First-principles data

At the DFT-r2SCAN level, YBiF6 (Fm-3m, No. 225) shows a 4d-projected electron count per Y site in the occupied bands of 0.9, an occupied Y 4d band center relative to the valence band maximum of -3.03 eV, a 6s-projected electron count per Bi site in the occupied bands of 1.9, an occupied Bi 6s band center relative to the valence band maximum of -6.78 eV, a 6p-projected electron count per Bi site in the occupied bands of 0.9 and an occupied Bi 6p band center relative to the valence band maximum of -4.07 eV.
At the r2SCAN+rVV10 level, Ba2Sn2Sb2As (C2/m, No. 12) shows a 5p-projected electron count per Ba site in the occupied bands of 6.0, a barycentre of the filled part of the Ba 5p band referenced to the Fermi energy of -13.47 eV, a 5s-projected electron count per Sn site in the occupied bands of 1.6, a barycentre of the filled part of the Sn 5s band referenced to the Fermi energy of -6.90 eV, a 5p-projected electron count per Sn site in the occupied bands of 2.4 and a 5s-projected electron count per Sb site in the occupied bands of 1.7.
At the DFT-r2SCAN level, YSb5O12 (R-3m, No. 166) shows a 2p-projected electron count per O site in the occupied bands of 5.0 and an occupied O 2p band center relative to the valence band maximum of -2.45 eV.
According to r2SCAN+rVV10, C13H14BClN4O4 (P-1, No. 2) has a 2p-projected electron count per O site in the occupied bands of 4.8, an occupied O 2p band center relative to the valence band maximum of -3.70 eV, a 2p-projected electron count per N site in the occupied bands of 3.4, an occupied N 2p band center relative to the valence band maximum of -5.46 eV, a 3p-projected electron count per Cl site in the occupied bands of 5.1 and an occupied Cl 3p band center relative to the valence band maximum of -3.16 eV.
At the r2SCAN+rVV10 level, C16H18NPS2 (P-1) shows a 2p-projected electron count per C site in the occupied bands of 2.9, an occupied C 2p band center relative to the valence band maximum of -5.00 eV, a 1s-projected electron count per H site in the occupied bands of 0.7, an occupied H 1s band center relative to the valence band maximum of -5.72 eV, a 3p-projected electron count per P site in the occupied bands of 2.3 and an occupied P 3p band center relative to the valence band maximum of -5.84 eV.
According to DFT-r2SCAN, Sr2Pt4As2P (I-4m2, No. 119) has a 3p-projected electron count per P site in the occupied bands of 3.9 and a barycentre of the filled part of the P 3p band referenced to the Fermi energy of -4.23 eV.
According to DFT-r2SCAN, alpha-ThSi2-type SrSi2 has a 3p-projected electron count per Si site in the occupied bands of 3.2 and a barycentre of the filled part of the Si 3p band referenced to the Fermi energy of -3.22 eV.
According to DFT-r2SCAN, Mn2S3 (R-3) has a 3d-projected electron count per Mn site in the occupied bands of 5.3, a barycentre of the filled part of the Mn 3d band referenced to the Fermi energy of -3.62 eV, a 3p-projected electron count per S site in the occupied bands of 4.8 and a barycentre of the filled part of the S 3p band referenced to the Fermi energy of -3.68 eV.
At the DFT-r2SCAN level, YZn2 (Fd-3m, No. 227) shows a 4d-projected electron count per Y site in the occupied bands of 2.7, a barycentre of the filled part of the Y 4d band referenced to the Fermi energy of -1.91 eV, a 3d-projected electron count per Zn site in the occupied bands of 10 and a barycentre of the filled part of the Zn 3d band referenced to the Fermi energy of -7.36 eV.
At the DFT-r2SCAN level, Fe4Ni5Pt4 (I4/m, No. 87) shows a 3d-projected electron count per Fe site in the occupied bands of 6.5, a barycentre of the filled part of the Fe 3d band referenced to the Fermi energy of -3.78 eV, a 3d-projected electron count per Ni site in the occupied bands of 8.8, a barycentre of the filled part of the Ni 3d band referenced to the Fermi energy of -2.29 eV, a 5d-projected electron count per Pt site in the occupied bands of 9.0 and a barycentre of the filled part of the Pt 5d band referenced to the Fermi energy of -3.87 eV.
According to r2SCAN+rVV10, La5TeS4 (Immm) has a 5d-projected electron count per La site in the occupied bands of 2.1, a 4f-projected electron count per La site in the occupied bands of 0.2, a barycentre of the filled part of the La 4f band referenced to the Fermi energy of -2.31 eV, a 5s-projected electron count per Te site in the occupied bands of 1.5, a barycentre of the filled part of the Te 5s band referenced to the Fermi energy of -12.25 eV and a 5p-projected electron count per Te site in the occupied bands of 4.2.
At the r2SCAN+U level, MnZr4(PO4)6 (R-3, No. 148) shows a 3d-projected electron count per Mn site in the occupied bands of 5.1, an occupied Mn 3d band center relative to the valence band maximum of -2.01 eV, a 4d-projected electron count per Zr site in the occupied bands of 1.7, an occupied Zr 4d band center relative to the valence band maximum of -3.95 eV, a 3p-projected electron count per P site in the occupied bands of 1.0 and an occupied P 3p band center relative to the valence band maximum of -5.09 eV.